Calculated properties

- Hf<sub>2</sub>Si<sub>2</sub>N<sub>2</sub>O<sub>5</sub> glass, missing O atom (VO), mean over sites: r²SCAN (remark: the same calculation in HSE06 failed its lab check in oxides; a learned potential made the glass) (2+/1+) defect level above the top of the valence band 2.37 eV, (1+/0) defect level above the top of the valence band 1.43 eV, (0/1-) defect level above the top of the valence band 3.10 eV, (1-/2-) defect level above the top of the valence band 3.23 eV, (2+/0) defect level above the top of the valence band 1.90 eV, (0/2-) defect level above the top of the valence band 3.17 eV
- chalcopyrite MgSiP2 in I-42d, Si on Mg's site: HSE06 (remark: further charges may be stable) (2+/1+) defect level above the top of the valence band 1.32 eV, (2+/1+) defect level below the bottom of the conduction band 0.68 eV, (1+/0) defect level above the top of the valence band 1.62 eV, (1+/0) defect level below the bottom of the conduction band 0.38 eV
- amorphous Zr2Al2O7, Sn on Al's site, mean over sites: r²SCAN (remark: the same calculation in HSE06 failed its lab check; a learned potential made the glass) (1+/0) defect level above the top of the valence band 3.02 eV, (0/1-) defect level above the top of the valence band 2.36 eV, (1+/1-) defect level above the top of the valence band 2.69 eV
- LaV<sub>2</sub>O<sub>6</sub>(IO<sub>3</sub>) in Pbcm, no. 57, Ni dopant on a vanadium site (Ni<sub>V</sub>), site 4c at 0.47 0.25 0: HSE06 (0/2-) defect level above the top of the valence band 2.03 eV, (0/2-) defect level below the bottom of the conduction band 1.93 eV
- BaY2Te4 in Pnma, Ba on Y's site, site 4c at 0.06 0.25 0.39: HSE06 (0/1-) defect level above the top of the valence band 0.03 eV, (0/1-) defect level below the bottom of the conduction band 1.38 eV
- monoclinic HfO<sub>2</sub>, complex of a Sc dopant on a Hf site and a Mg dopant on a Hf site (ScHf–MgHf): HSE06 (0/1-) defect level above the top of the valence band 0.99 eV, (0/1-) defect level below the bottom of the conduction band 4.70 eV, (1-/3-) defect level above the top of the valence band 1.65 eV, (1-/3-) defect level below the bottom of the conduction band 4.04 eV
- HgCdO2 in R-3m, F on O's site: HSE06 (1+/0) defect level above the top of the valence band 1.76 eV, (1+/0) defect level below the bottom of the conduction band 0.16 eV
- AgCuZnSnSe<sub>4</sub> in I-4, no. 82, missing Ag atom (VAg): HSE06 (0/1-) defect level above the top of the valence band 0.03 eV, (0/1-) defect level below the bottom of the conduction band 0.76 eV
- InSbSe in Cm, no. 8, missing Sb atom (VSb), site 2a at 0.68 0 0.56: HSE06 (1+/0) defect level above the top of the valence band 0.18 eV, (1+/0) defect level below the bottom of the conduction band 1.33 eV, (0/1-) defect level above the top of the valence band 1.00 eV, (0/1-) defect level below the bottom of the conduction band 0.52 eV
- BaAg<sub>2</sub>PdF<sub>6</sub> in C2/m, no. 12, La dopant on a Ba site (LaBa): DD-RSH-CAM (remark: further charges may be stable) (1+/0) defect level above the top of the valence band 4.74 eV, (1+/0) defect level below the bottom of the conduction band 1.60 eV
- Al<sub>2</sub>SiO<sub>5</sub> glass, Ga dopant on an Al site (GaAl), mean over sites: HSE06 (remark: this method failed its lab check; a learned potential made the glass; HSE06 spreads holes too much in silica) (0/1-) defect level above the top of the valence band 5.16 eV, (0/1-) defect level below the bottom of the conduction band 0.57 eV, (1-/2-) defect level above the top of the valence band 4.19 eV, (1-/2-) defect level below the bottom of the conduction band 1.55 eV, (0/2-) defect level above the top of the valence band 4.68 eV, (0/2-) defect level below the bottom of the conduction band 1.06 eV
- ZnPtF6 in R-3, Dy on Pt's site: r2SCAN with HSE06 band edges (remark: further charges may be stable; 4f levels left out) (0/1-) defect level above the top of the valence band 1.44 eV, (0/1-) defect level below the bottom of the conduction band 2.92 eV
- MgHg2Se3 in Imm2, F on Se's site, site 2b at 0 0.5 0.27: r2SCAN+rVV10 with HSE06 band edges (1+/0) defect level above the top of the valence band 0.96 eV, (1+/0) defect level below the bottom of the conduction band 0.01 eV
- Mg<sub>4</sub>Sb<sub>2</sub>O<sub>9</sub> in P-3c1, no. 165, interstitial Sb (Sb<sub>i</sub>): HSE06 (5+/3+) defect level above the top of the valence band 1.79 eV, (5+/3+) defect level below the bottom of the conduction band 3.04 eV
- Te<sub>2</sub>SO<sub>7</sub> in Pmn2<sub>1</sub>, no. 31, Sb dopant on a Te site (SbTe): HSE06 (remark: The perfect crystal gains by a distortion that a defect or a carrier set off in another calculation, so it is probably unstable at 0 K, and these numbers are for the undistorted form) (1+/1-) defect level above the top of the valence band 1.81 eV, (1+/1-) defect level below the bottom of the conduction band 2.64 eV
- diamond cubic Si in Fd-3m, Te on Si's site: r²SCAN (2+/1+) defect level above the top of the valence band 0.40 eV, (1+/0) defect level above the top of the valence band 0.68 eV [lab value: Si (Fd-3m): defect level above the valence band 0.73 eV (for Te, double donor, Te+/Te2+ (A-center), optical threshold, approximate, photo-ESR), defect level below the conduction band 202 meV (for Te, donor, thermal ionisation energy)]
- Rb<sub>2</sub>AgAs<sub>3</sub>Se<sub>6</sub> in P2<sub>1</sub>/c, no. 14, Ge dopant on an As site (GeAs), site 4e at 0.34 0.54 0.37: HSE06 (1+/0) defect level above the top of the valence band 0.41 eV, (1+/0) defect level below the bottom of the conduction band 1.72 eV, (0/1-) defect level above the top of the valence band 0.84 eV, (0/1-) defect level below the bottom of the conduction band 1.30 eV
- NaPrTe2 in Fd-3m, Zr on Pr's site: DD-RSH-CAM (remark: further charges may be stable; 4f levels left out) (1+/0) defect level above the top of the valence band 1.44 eV, (1+/0) defect level below the bottom of the conduction band 0.42 eV
- weberite-type Y<sub>3</sub>TaO<sub>7</sub> in C222<sub>1</sub>, no. 20, interstitial Ta (Ta<sub>i</sub>): DD-RSH-CAM (5+/4+) defect level above the top of the valence band 4.22 eV, (5+/4+) defect level below the bottom of the conduction band 2.29 eV, (1+/1-) defect level above the top of the valence band 4.76 eV, (1+/1-) defect level below the bottom of the conduction band 1.74 eV
- A-type La<sub>2</sub>O<sub>3</sub>, complex of a missing La atom and a Ge dopant on a La site (VLa–GeLa): r²SCAN (remark: the host may rearrange around Ge_La–v_La(+1); the host may rearrange around Ge_La–v_La(0); Ge_La–v_La can rearrange into a lower defect) (1+/0) defect level above the top of the valence band 0.46 eV
- anatase TiO<sub>2</sub> in I4<sub>1</sub>/amd, no. 141, complex of a N dopant on an O site and a N dopant on an O site (NO–NO): HSE06 (remark: a level of N_O–N_O may be missing) (4+/2+) defect level above the top of the valence band 2.50 eV, (4+/2+) defect level below the bottom of the conduction band 1.15 eV, (2+/2-) defect level above the top of the valence band 2.97 eV, (2+/2-) defect level below the bottom of the conduction band 0.67 eV
- La<sub>3</sub>AgSiSe<sub>7</sub> in P6<sub>3</sub>, no. 173, Zr dopant on a La site (ZrLa): r2SCAN with HSE06 band edges (1+/0) defect level above the top of the valence band 1.71 eV, (1+/0) defect level below the bottom of the conduction band 0.65 eV
- La<sub>3</sub>BeAlS<sub>7</sub> in P6<sub>3</sub>, no. 173, missing Be atom (VBe): r2SCAN with HSE06 band edges (remark: further charges may be stable) (4+/2+) defect level above the top of the valence band 0.54 eV, (4+/2+) defect level below the bottom of the conduction band 2.47 eV, (2+/0) defect level above the top of the valence band 0.84 eV, (2+/0) defect level below the bottom of the conduction band 2.17 eV, (0/2-) defect level above the top of the valence band 1.16 eV, (0/2-) defect level below the bottom of the conduction band 1.85 eV
- alpha-quartz SiO2 in P3221, B on Si's site next to Mg on Si's site: HSE06 (remark: the host may rearrange around B_Si–Mg_Si(+2)) (2+/0) defect level above the top of the valence band 0.10 eV, (2+/0) defect level below the bottom of the conduction band 7.69 eV
- Hf<sub>3</sub>O<sub>3</sub>N<sub>2</sub> in Cm, no. 8, missing O atom (VO), site 2a at 0.91 0 0.82: r2SCAN with HSE06 band edges (2+/1+) defect level above the top of the valence band 2.06 eV, (2+/1+) defect level below the bottom of the conduction band 2.48 eV, (0/1-) defect level above the top of the valence band 3.95 eV, (0/1-) defect level below the bottom of the conduction band 0.60 eV, (1-/2-) defect level above the top of the valence band 4.26 eV
- Y<sub>3</sub>ONS<sub>2</sub> in C2/m, no. 12, O-on-S antisite defect (OS), site 4i at 0.22 0 0.15: HSE06 (1+/0) defect level above the top of the valence band 0.30 eV, (1+/0) defect level below the bottom of the conduction band 2.93 eV